Calculations on calcium tungsten oxide in P21/c, No. 14 with r2SCAN meta-GGA yield a unit cell volume (12 atoms) of 154.4 Å³.